Calculated properties

r²SCAN+rVV10 gives the As–Se antisite pair in rhombohedral As8Se3 (space group R-3m) (charge: 0) an E_f (close antisite pair) of 0.25 eV. r2SCAN gives Cr and Si on each other's sites in ZrCrSi2 (space group Pbam) (charge: 0) an E_f (close antisite pair) of 2.01 eV.